DFT results

With r2SCAN+rVV10, we obtain for AuBa6As2 in C2/m, No. 12 a density of 4.37 g/cm³.
With r2SCAN+U, we obtain for rhombohedral FeLaO3 in R-3c, No. 167 a density of 6.63 g/cm³. As measured, FeLaO3 (orthorhombic, Pnma) has a density of 6.63 g/cm³.
With r²SCAN, we obtain for Mg2SnZn2Te5 in Imm2 a density of 4.614 g/cm³, a mean distance to the nearest neighbour of 2.730 Å, a lattice constant a of 4.453 Å, a lattice constant b of 23.00 Å, a lattice constant c of 6.580 Å and a mean distance from the Mg site to its 4 nearest neighbours of 2.796 Å.
With r²SCAN, we obtain for Tc3H in R-3c, No. 167 a density of 11.02 g/cm³, an energy above competing phases of 24 meV/atom and a states at Fermi level of 0.64 per eV per atom.